formula; symmetry; method; remark; result
chalcopyrite InAuSe2; -; r2SCAN; -; "density 7.05 g/cm³; energy above competing phases 96 meV/atom; cohesive energy 3.10 eV/atom; states at Fermi level 0.01 per eV per atom"
Th3P4-type Ti3N4; I-43d; r2SCAN; -; "density 5.18 g/cm³; cohesive energy 6.22 eV/atom"
Sn6Mg2Na4B9N9Se10S6; P-6m2; r2SCAN+rVV10; -; "density 3.88 g/cm³; energy above competing phases 43 meV/atom; cohesive energy 4.83 eV/atom"
amorphous Hf87Y13 oxide; -; r2SCAN+rVV10; a learned potential made the glass; "density 9.056 g/cm³; Young's modulus 157.833 GPa; mean coordination of the cations 6.527; mean bond length 2.136 Å; formation energy -3.758 eV/atom"
a-SiO2–CaO–ZrO2 (69 mol% SiO2, 25 mol% CaO, 6 mol% ZrO2); -; r2SCAN+rVV10; a learned potential made the glass; "density 2.717 g/cm³; Young's modulus 67.860 GPa; mean coordination of the cations 4.622; mean bond length 1.912 Å; formation energy -3.113 eV/atom"
WNb4Se10; Cmcm; r2SCAN+rVV10; -; "density 6.82 g/cm³; energy above competing phases 13 meV/atom; cohesive energy 5.08 eV/atom; states at Fermi level 0.45 per eV per atom"
a-Nb2O5–Ta2O5–TiO2 (30.8 mol% Nb2O5, 23.1 mol% Ta2O5, 46.2 mol% TiO2); -; r2SCAN+rVV10; a learned potential made the glass; "density 5.338 g/cm³; Young's modulus 86.444 GPa; mean coordination of the cations 5.511; mean bond length 1.941 Å; formation energy -3.018 eV/atom"
double perovskite IrCuLa2O6; P2_1/c; r2SCAN; -; density 8.32 g/cm³
a-Si39Te11Se50 (at.%); -; r2SCAN+rVV10; a learned potential made the glass; "density 3.429 g/cm³; Young's modulus 18.817 GPa; mean coordination 2.780; mean bond length 2.339 Å; formation energy -0.278 eV/atom"
Ta2TiS6; P6_3/mcm; r2SCAN; -; "density 5.42 g/cm³; energy above competing phases 66 meV/atom; cohesive energy 5.50 eV/atom; states at Fermi level 0.28 per eV per atom"
SnZrSr2O6; Pmm2; PBEsol; -; "density 5.795 g/cm³; mean distance to the nearest neighbour 2.186 Å; lattice constant a 4.107 Å; lattice constant b 8.155 Å; lattice constant c 4.117 Å; mean distance from the Sr site to its first shell of neighbours 2.793 Å"
In3AlNPAs2; Pmm2; r2SCAN; -; "density 5.173 g/cm³; mean distance to the nearest neighbour 2.308 Å; lattice constant a 3.993 Å; lattice constant b 8.042 Å; lattice constant c 5.660 Å; mean distance from In to its nearest neighbour 2.224 Å"
Re2TaWTe8; Imm2; r2SCAN+rVV10; -; "density 9.314 g/cm³; mean distance to the nearest neighbour 2.718 Å; lattice constant a 3.652 Å; lattice constant b 27.27 Å; lattice constant c 6.296 Å; mean distance from the Ta site to its 6 nearest neighbours 2.778 Å"
Ru2MgO5; P2_1/c; r2SCAN; -; "density 6.23 g/cm³; cohesive energy 5.12 eV/atom; states at Fermi level 0.289 per eV per atom"
amorphous Ge31S36Se33; -; r2SCAN+rVV10; a learned potential made the glass; density 3.32 g/cm³
Si2S3; R-3; r2SCAN+rVV10; -; "density 2.22 g/cm³; energy above competing phases 29 meV/atom; cohesive energy 4.42 eV/atom"